DFT results

Calculations on tetragonal Ni₃Pb (I4/mmm) with PET-OMat-S (machine-learned potential) yield a unit cell volume (Z = 2) of 109.7 Å³.
With HSE06, we obtain for rhombohedral CdZn₂In₂O₆ (R3m) a unit cell volume (hexagonal axes, 33 atoms) of 444.3 Å³.
With r2SCAN, we obtain for triclinic Zn₂Pb₂BiAsSb₂ (P1) a unit cell volume of 255.9 Å³ and a number of atoms in the cell of 8.
With LAK, we obtain for CaPb2 (R-3m) a unit cell volume (hexagonal axes, 9 atoms) of 330.1 Å³.
With PET-OMAD-S (machine-learned potential), we obtain for tetragonal LaCd₄ (I4/mmm) a unit cell volume (Z = 2) of 249.0 Å³.
With PBE, we obtain for cubic InS (Pm-3m) a unit cell volume (2 atoms) of 42.57 Å³ and a volume per atom of 21.29 Å³.
With rev-vdW-DF2, we obtain for HgCdS2 (P3m1) a unit cell volume (4 atoms) of 105.1 Å³.
With MACE-MPA-0 (machine-learned potential), we obtain for orthorhombic IrRu₃O₈ (Immm) a unit cell volume (Z = 2) of 263.9 Å³.